Calculated properties

PBEsol gives AuSeO3 (space group P21/m) a unit cell volume (20 atoms) of 266.6 Å³ and a volume per atom of 13.33 Å³.
PBEsol predicts that monoclinic ZrO2 (space group P21/c) has a unit cell volume (12 atoms) of 139.8 Å³.
HSE06 gives quartz-type germania a volume of the conventional unit cell of 126.7 Å³ and a number of formula units Z of 3.
WC predicts that CdMgS6Zn4 (space group P3m1) has a volume of the conventional unit cell of 252.6 Å³ and a number of atoms in the cell of 12.
r2SCAN+U gives HfO4V (space group P2/c) a cell volume of 123.4 Å³ and a number of formula units Z of 2.
r²SCAN predicts that Ag2CaNpS4 (space group I-4m2) has a cell volume V of 351.7 Å³ and a number of atoms in the cell of 16.
r²SCAN predicts that AsCaK (space group P4/nmm) has a cell volume V (6 atoms) of 200.5 Å³.
GFN1-xTB (tight binding) gives Al3As2GaP2 (space group Pmm2) a unit cell volume of 174.7 Å³ and a number of formula units Z of 1.